Within r2SCAN meta-GGA, the Sr$_{2}$ZnF$_{6}$ (1 1 2) surface (Cmce) (terminated by SrF (out of SrF$_{2}$), with F, ZnF$_{2}$, F, SrF$_{2}$ and F beneath, from the bulk band edges) is found to have a surface EA of 1.64 eV.
CsCl-type CsBr (Pm-3m) was studied in r2SCAN+rVV10, where its E_above_hull equals 0.0 meV/atom, its atomisation energy per atom equals 3.19 eV/atom and its D$_{calc}$ equals 4.57 g/cm3. Measurements on it find a cohesive energy of 139.7 kcal/mol and a density of 4.456 g/cm³ (CsCl structure).
Within r2SCAN meta-GGA, jervisite (NaScSi$_{2}$O$_{6}$) is found to have a modulus of rigidity (G) of 64 GPa and a modulus of elasticity in tension of 162 GPa.
Within r2SCAN meta-GGA, ScRuAl$_{2}$ (P2$_{1}$/m) is found to have a 450 nm reflectance of 51 %, a 550 nm reflectance of 51 %, a 633 nm reflectance of 54 % and a 650 nm reflectance of 55 %.
Within r2SCAN meta-GGA, Y$_{2}$MnScS$_{6}$ (P2$_{1}$/c) is found to have a modulus of rigidity (G) of 36.9 GPa, a modulus of elasticity in tension of 96.0 GPa, a transverse contraction ratio of 0.30, a D$_{calc}$ of 3.84 g/cm3, a bulk modulus B of 79.1 GPa and an elastic anisotropy (universal index) of 0.57.
Within r2SCAN shifted to the HSE06 gap, Na$_{6}$WO$_{6}$ (R$\bar{3}$) is found to have a direct optical absorption onset E$_{onset}$ at 1 μm⁻¹ of 4.65 eV, a computed optical absorption onset relative to E$_{g}$ of 0.16 eV, a direct optical absorption onset E$_{onset}$ at 10 μm⁻¹ of 5.08 eV, a direct contribution to the absorption coefficient at 589 nm of 0.00 per μm and an ideal solar conversion efficiency of a 0.5 micron thick PV cell without phonon-assisted absorption of 0.0 %.
Within r2SCAN+rVV10, PbAl2Cl8 (C2/c) is found to have a formation energy from the elements of -1.73 eV/atom.
Ta$_{3}$Nb$_{2}$V (C2/m) was studied in r2SCAN meta-GGA, where its PDOS(E$_{F}$) of tantalum 5d orbitals per eV per atom of Ta equals 0.94, its PDOS(E$_{F}$) of niobium 4d orbitals per eV per atom of Nb equals 0.96 and its PDOS(E$_{F}$) of vanadium 3d orbitals per eV per atom of V equals 1.05.